First-principles data

| formula | space group | system | theory | κL [W/m·K] | κL (isotopically pure) [W/m·K] | lattice thermal conductivity including grain-boundary scattering (100 nm grains) [W/m·K] | lattice thermal diffusivity [mm²/s] | CV/V [MJ/(m³ K)] | Cv-weighted anharmonic phonon linewidth as % of frequency |
|---|---|---|---|---|---|---|---|---|---|
| BaSr3Bi2O | I4mm | at 600 K | r2SCAN+rVV10 | 1.2 | 1.2 | 1.0 | 0.99 | 1.26 | 6.0 |